Within r2SCAN meta-GGA, PbPdF6 (R-3m) is found to have a volume of the conventional unit cell (hexagonal axes) of 321.1 Å³ and a number of atoms in the cell of 24.
GeSi5C6 (Pmm2) was studied in DFT (PBEsol), where its volume of the unit cell (12 atoms) equals 127.2 Å³.
Within r2SCAN meta-GGA, Mn5Si2P (I4/mcm) is found to have a unit cell volume of 404.8 Å³ and a number of formula units Z of 4.
Within PET-MAD-S 1.6 (machine-learned potential), SnGe3 (Imm2) is found to have a volume of the conventional unit cell of 417.7 Å³ and a number of formula units Z of 4.
Within r2SCAN meta-GGA, Al5RhNiSr (Imm2) is found to have a unit cell volume of 288.8 Å³ and a number of formula units Z of 2.
GaIn3LiP3TeS (Imm2) was studied in r²SCAN+rVV10, where its volume of the conventional unit cell equals 498.0 Å³, its number of formula units Z equals 2 and its volume per atom equals 24.90 Å³.
Within HSE06 hybrid DFT, NbFeSr2O6 (C2/m) (remark: not the ground state) is found to have a volume of the conventional unit cell (Z = 2) of 248.6 Å³ and a volume per atom of 12.43 Å³.
Within PBE+D3(BJ), Al3B5N8 (P3m1) is found to have a unit cell volume (Z = 1) of 158.8 Å³.
Within DFT (PBEsol), CdAu2Pr (Fm-3m) (remark: not the ground state) is found to have a cell volume of 340.5 Å³, a number of atoms in the cell of 16 and a volume per atom of 21.28 Å³.
Within DFT (PBEsol), ordered Sn0.3Ge0.4Si0.3 (Cm) (remark: doubtful: it relaxed to a cell whose proportions differ from the given one's by over 8%) is found to have a unit cell volume (20 atoms) of 504.5 Å³.
Within DFT (PBEsol), ordered Mo0.25W0.75Se3 (R-3) is found to have a cell volume V (hexagonal axes) of 1034 Å³, a number of atoms in the cell of 48 and a volume per atom of 21.55 Å³.
OsTl3Br7 (P1) was studied in r²SCAN+rVV10, where its unit cell volume equals 332.8 Å³ and its number of formula units Z equals 1.